First-principles data

With r2SCAN meta-GGA, we obtain for Au3Ti8N6 (P63/mmc, no. 194) a magnetic moment per formula unit of 0.00 μB.

With r2SCAN meta-GGA, we obtain for Sr2NbO4 (Cmce, no. 64) a magnetic moment per formula unit of 0.00 μB.

Calculations on NaTlTcCl6 (P-31c) with r2SCAN+rVV10 yield a magnetic moment per formula unit of 0.00 μB.

With r2SCAN meta-GGA, we obtain for RbCoTaS3 (P21/m) a magnetic moment per formula unit of 1.20 μB.